Simulation summary

r2SCAN+rVV10 run on K₄HCl₂F in P2/m finished: hole mass (along b) = 2.7 m_e, hole mass (at 15° from c) = 26 m_e